monoclinic OsMn4Tc3 (Pm) was studied in r2SCAN (remark: the magnetic order is undecided), where its largest atomic moment equals 3.46 μB, its magnetisation equals 0.00 T, its size of the spin polarisation at Fermi level equals 5 % and its lead of parallel spins over the best other order equals -1 meV per magnetic atom. tetragonal IrMgLaSr2 (P4/mmm) was studied in r2SCAN (remark: the magnetic order is undecided), where its largest atomic moment equals 0.04 μB, its magnetisation equals 0.03 T and its size of the spin polarisation at Fermi level equals 2 %. Within r²SCAN+rVV10, BaNbO3 (R-3m) (remark: the magnetic order is undecided) is found to have a largest atomic moment of 0.33 μB, a magnetisation of 0.00 T, a size of the spin polarisation at Fermi level of 0.00 % and a lead of parallel spins over the best other order of -3 meV per magnetic atom. cubic Mo2MgO4 (Fd-3m) was studied in r²SCAN+U+rVV10, where its largest atomic moment equals 1.74 μB, its magnetisation equals 0.00 T and its lead of parallel spins over the best other order equals -229 meV per magnetic atom.